Computed values

With r2SCAN, we obtain for tetragonal Ga2NTi6 (P4/mmm) a shear elastic modulus of 62 GPa and an E-modulus of 163 GPa.
Calculations on Y2MgCo2 (P4/mbm) with r2SCAN yield a Co-site Vzz of 3.99 ×10²¹ V/m², a (Vxx − Vyy)/Vzz at the Co site of 0.16, a magnitude of the Co quadrupole coupling constant of 40.5 MHz and a highest nuclear quadrupole resonance frequency of cobalt of 8.67 MHz.
With r2SCAN, we obtain for trigonal O6SrTeTi (P-31c) an energy above the convex hull of 0.0 meV atom⁻¹, a cohesive energy of 5.32 eV/atom, a D_calc of 4.76 g/cc and an E_form (SOC) of -2.448 eV/atom.
With HSE06+SOC, we obtain for conduction electrons in monoclinic F8SbY (P2_1/m) a (S²σ/τ)_max at T = 300 K of 3.9 ×10¹⁰ W/(m K² s), a (S²σ/τ)_max at T = 600 K of 10 ×10¹⁰ W/(m K² s) and a (S²σ/τ)_max at T = 900 K of 17 ×10¹⁰ W/(m K² s).
Calculations on the (001) surface of TiNb4Mo3 (Pmmm) with the study of adsorption in HSE06+D4 (starting from r²SCAN's structures) yield a HSE06-D4 adsorption energy of CO of -3.72 eV.
With r2SCAN, we obtain for cubic As27Ga26Zr (F-43m) a shear elastic modulus of 39 GPa and an E-modulus of 98 GPa.
With r2SCAN, we obtain for monoclinic Nb4O10Rb (C2/m) (remark: the magnetic order is undecided) a magnetic moment per atom of 0.1 μ_B/atom.
Calculations on monoclinic Ta2Te (C2/m) with r2SCAN yield a B0 of 113 GPa.
With r2SCAN, we obtain for Ge3Sb2O9 (P63/m) a Fröhlich coupling constant for electrons of 2.59, a binding energy of the large electron polaron of 166.8 meV, an electron large-polaron effective mass of 1.821 m0, a Fröhlich coupling constant for holes of 3.34, a large hole polaron binding energy of 217.9 meV and a phonon-renormalized hole mass (Fröhlich polaron) of 3.779 m0.
With mBEEF, we obtain for rhombohedral F6MoRa (R-3m) (remark: doubtful: it includes the strain energy of another functional's geometry) a formation enthalpy of -3.3 eV/atom.
With BEEF-vdW, we obtain for Cd4MgZn3S2Te6 (Cm) (remark: doubtful: it includes the strain energy of another functional's geometry) a formation enthalpy of -0.5 eV/atom.
With MACE-MPA-0 (machine-learned potential), we obtain for tetragonal Al2Ni3PdTi2 (P-4m2) a lowest zone-center optical phonon frequency (negative if imaginary) of 77.77 1/cm.
With r2SCAN, we obtain for the Vac_{O}⁰ defect in kusachiite (bismuth cuprate) a change in net magnetic moment per vacancy of 0.00 μB.
With r²SCAN+U, we obtain for Na2CoCl4 (Pnma) a B/G of 2.30, a longitudinal wave speed cL of 3.62 km s⁻¹, a shear wave velocity of 1.90 km s⁻¹, an average sound velocity of 2.12 km s⁻¹, a θ_Debye of 216 K and a minimum lattice thermal conductivity κ_min of 0.48 W/mK.
With r²SCAN+rVV10, we obtain for the (10-11) face of hexagonal As2Ba3P4Sr3 (P-62m) (outermost layer Sr, subsurface Ba and, on the other side, outermost layer Ba, subsurface P) an average surface energy of the two slab faces of 0.82 J m⁻² and an average of the principal surface stresses (mean of both faces, tension positive) of 0.4 N/m.
Calculations on Mg2Mo3O8 (P63mc) with r²SCAN+U yield a B0 of 179 GPa.
Calculations on Ni2TiAl (Fm-3m) with isotropic Eliashberg theory in r²SCAN yield a r2SCAN superconducting transition temperature from isotropic Eliashberg theory of 2.8 K.
Calculations on B_{i} diffusion in TiO2 (titanium(IV) oxide) (rutile, q = +3) with CCSD(T) embedded in RPA+ (remark: this method missed its lab check) yield a migration energy along the [0 0 1] direction of 0.88 eV.
Calculations on tetragonal As3La2Pd4Te (P-4m2) with r2SCAN yield a volume per atom of 21 Å^3/atom.
With r2SCAN, we obtain for orthorhombic PtSi2Zr (Cmcm) an electronic density of states at the Fermi level N(EF) of 0.16 per eV per atom.
Calculations on monoclinic Cl6LiNp (C2/m) with r²SCAN+rVV10 yield a Li-site Vzz of 0.081 ×10²¹ V/m², a (Vxx − Vyy)/Vzz at the Li site of 0.17, a magnitude of the Li quadrupole coupling constant of 0.078 MHz and a highest nuclear quadrupole resonance frequency of lithium of 0.039 MHz.
With r2SCAN, we obtain for CaMg5Pd2 (Immm) a shear elastic modulus of 19.8 GPa, an E-modulus of 52.3 GPa, a lateral contraction ratio ν of 0.32, a D_calc of 3.55 g/cc, an inverse volume compressibility of 48.3 GPa and a universal anisotropy index A^U of 1.3.
Calculations on monoclinic Br6F3Lu2Y (C2/m) with HSE06+D3(BJ) yield a volume per atom of 27 Å^3/atom.
With r2SCAN, we obtain for orthorhombic IrLu3 (Pnma) an unscreened plasma frequency of 2.23 eV, a root-mean-square Fermi velocity of 2.63 ×10⁵ m/s, a ρλ of 28.5 ×10⁻¹⁶ Ω m², a plasma frequency along the direction where it is lowest of 2.08 eV, a largest principal plasma frequency of 2.34 eV and a ρλ product along the best axis of 27.1 ×10⁻¹⁶ Ω m².
With optB88-vdW, we obtain for rhombohedral GeNaP (R3m) a volume per atom of 22 Å^3/atom.
Calculations on monoclinic BeCdSe2 (Cm) with r2SCAN yield a maximum thickness-shear electromechanical coupling coefficient k² of 0.5 %, a maximum clamped-film piezoelectric constant e31,f of 0.16 C m⁻² and a maximum piezoelectric energy-harvesting figure of merit (FOM) of 0.31 GPa.
With r2SCAN, we obtain for Cu3Au-type Cu3Pt a lowest zone-center optical phonon frequency (negative if imaginary) of 138.7 1/cm.
With r²SCAN and PBEsol+U, we obtain for rhombohedral Al2Cr3CuSe8 (R3m) an effective e33 along the optimum direction of 0.10 C m⁻², a longitudinal piezoelectric d constant maximised over direction of 1.2 pC/N, a maximum shear piezoelectric response d_shear of 2.1 pC/N, a magnitude of the hydrostatic piezoelectric strain constant of 0.2 pC/N, a maximum longitudinal piezoelectric voltage coefficient g33* of 9.0 mV m/N and a largest squared thickness coupling factor of 0.0 %.
Calculations on tetragonal Cl6Na2U (P4_2/mnm) with r²SCAN+U shifted to the HSE06 gap yield a refractive index perpendicular to the c axis at 589 nm of 1.70 and a refractive index at 589 nm for light polarized along c of 1.72.
With r²SCAN+rVV10, we obtain for the (100) surface of GeSe2 (Ibam) (ending in Se over Ge) a surface energy of 0.1 J m⁻².
Calculations on Ru-99 Moessbauer spectrometry of tetragonal CaO4Ru (I4_1/amd) with r2SCAN yield an isomer shift at Ru nuclei with respect to a metallic Ru absorber of 0.47 mm/s, a nuclear quadrupole coupling constant of ruthenium of -0.45 mm/s, a Ru-site Vzz of -5.77 ×10²¹ V/m² and a (Vxx − Vyy)/Vzz at the Ru site of 0.00.
With r²SCAN+D3(BJ), we obtain for monoclinic AgF2Na (P2_1/m) (-1% uniaxial strain parallel to [100]) a lowest zone-center optical phonon frequency (negative if imaginary) of 62.66 1/cm, a relative permittivity εr (electronic contribution, averaged over directions) of 2.908 and an isotropically averaged refractive index n(λ → ∞) of 1.705.